{"formula": "VReFe4", "sg": "F-43m, cubic", "xc": "rMS-RPBEl", "remark": "doubtful", "mean atomic volume [A^3/atom]": 11.8}